First-principles data

orthorhombic Al<sub>4</sub>PAs<sub>3</sub> [Amm2], neutral missing arsenic atom (v<sub>As</sub>) (site 2 of 2), supercell of 32 atoms by HSE06 -> calculated largest energy gap near the Fermi level 1.213 eV, calculated gap between the highest occupied and lowest unoccupied levels 0.000 eV